DFT results

We ran derived from r2SCAN and from AFQMC on cohesion (with the RPA's size correction) on YAlO₃ (yttrium orthoaluminate) (Imma) and found that its volume-normalised AFQMC cohesive energy is 0.682 eV/Å³.